DFT results

Task: estimate the r2SCAN result for an AgF<sub>6</sub>Rh(111) slab (#2) (0.5 F (out of AgRhF<sub>2</sub>) termination above a half layer of F, a half layer of AgRhF<sub>2</sub>, a half layer of F, 2 F, AgRhF<sub>1.5</sub> (out of AgRhF<sub>2</sub>) and 2 F).
Answer: sphere-integrated magnetic moment of the topmost silver atoms 0.22 μ_B and sphere-integrated magnetic moment of the topmost rhodium atoms 0.82 μ_B

Task: estimate the r2SCAN result for an Al<sub>3</sub>CoMn<sub>2</sub>(100) slab (#123) (a half layer of Mn<sub>2</sub>Co termination above 3 Al).
Answer: sphere-integrated magnetic moment of the topmost manganese atoms 3.95 μ_B and sphere-integrated magnetic moment of the topmost cobalt atoms 1.58 μ_B

Task: estimate the r2SCAN result for a Mn<sub>2</sub>RuSn(001) slab (#119) (a half layer of MnSn termination above MnRu).
Answer: sphere-integrated magnetic moment of the topmost manganese atoms 3.94 μ_B

Q: What does r2SCAN give for a Ni<sub>5</sub>Pt<sub>2</sub>(31-1) slab (#12) (Ni<sub>5</sub>Pt<sub>2</sub> termination above Ni<sub>5</sub>Pt<sub>2</sub>)?
A: The sphere-integrated magnetic moment of the topmost platinum atoms is 0.32 μ_B and the sphere-integrated magnetic moment of the topmost nickel atoms is 0.96 μ_B.

Task: estimate the r2SCAN result for a Cu<sub>2</sub>O<sub>3</sub>Sr(101) slab (#65) (Cu2O3Sr termination above Cu2O3Sr).
Answer: sphere-integrated magnetic moment of the topmost copper atoms 0.31 μ_B

Q: What does r2SCAN give for the (110) surface of DyMnB4 (Pbam) (ending in DyB over B) (remark: 4f moments left out)?
A: The sphere-integrated magnetic moment of the topmost manganese atoms is 2.06 μ_B.

Q: What does r2SCAN give for the (01-12) surface of Zr3Ru4Sb (R-3m) (ending in half a plane of Zr over 2 Ru)?
A: The sphere-integrated magnetic moment of the topmost ruthenium atoms is 0.00 μ_B.

Q: What does r2SCAN give for the (112) surface of Mn2Ni4GaAl (P4/mmm) (ending in Mn2Ni4GaAl over Mn2Ni4GaAl)?
A: The sphere-integrated magnetic moment of the topmost nickel atoms is 0.48 μ_B and the sphere-integrated magnetic moment of the topmost manganese atoms is 3.92 μ_B.